Simulation summary

When ordered Hf0.5Zr0.5O2 (I4_1md) is calculated with r2SCAN meta-GGA, the Kurtz–Perry effective second-harmonic generation coefficient d_KP is 0.05 pm/V, the largest second-harmonic generation d coefficient for all-parallel polarisations is 0.07 pm/V and the Miller δ is 0.001 pm/V. We ran r2SCAN meta-GGA on WV2S4 (P-1) (remark: the magnetic order is undecided) and found that its net spin moment is 0.2 μB/atom. We ran r2SCAN meta-GGA on CaP (calcium monophosphide) (P-62m) and found that its maximum thickness-shear electromechanical coupling coefficient k² is 0.3 %, its maximum e_31,f is 0.13 C m⁻² and its energy-harvesting figure of merit FOM_max is 0.2 GPa. We ran r2SCAN meta-GGA on Fe21Mn2B6 (Fm-3m) and found that its mean Mn on-site force constant is 101 N/m, its mean Fe on-site force constant is 183 N/m and its mean B on-site force constant is 184 N/m. When MnRhPdIn (I-4m2) is calculated with r2SCAN meta-GGA, the size of the In NMR quadrupolar coupling C_Q is 33.2 MHz and the highest-frequency In NQR line is 5.53 MHz. When Zn4PtLa5 (P4/mmm) is calculated with r2SCAN meta-GGA, the shear modulus of elasticity is 22.4 GPa, the modulus of elasticity is 59.2 GPa, the ν is 0.32, the calculated density is 7.33 g cm⁻³, the bulk modulus under hydrostatic loading is 54.9 GPa and the elastic anisotropy index Aᵁ is 0.19. We ran r2SCAN meta-GGA on PuCsTeO6 (Imma) and found that its ω_max is 796 1/cm, its phonon band centre is 313 1/cm, its T_D derived from the average phonon frequency is 601 K, its width of the largest phonon bandgap is 0 1/cm, its zero-point vibrational energy (ZPVE) is 58.3 meV/atom and its c_V(298 K) is 0.298 J/(g K). We ran SevenNet-l3i5 (machine-learned potential) on Co2Ta (Fd-3m) (under uniaxial strain of -4.5% in the [111] direction) and found that its total energy per atom referenced to zero strain is 23.05 meV/atom and its σ_uniaxial (tensile > 0) is -12.95 GPa. When AlB2N3 (P6_3mc) ((0001) in-plane biaxial strain of -0.5%) is calculated with r2SCAN meta-GGA, the strain along the (0001) plane normal is 0.116 %. When MgAg2SnSe4 (I-42m) is calculated with TASK, the hole eff. mass (directional harmonic avg.) is 0.406 m_e. When double perovskite strontium aluminum tantalate (Fm-3m) is calculated with r2SCAN0, the mean atomic volume is 12 Å³ per atom. We ran r2SCAN+U on NiAg2Cl4 (Cmmm) and found that its formation energy from the elements is -0.8 eV/atom.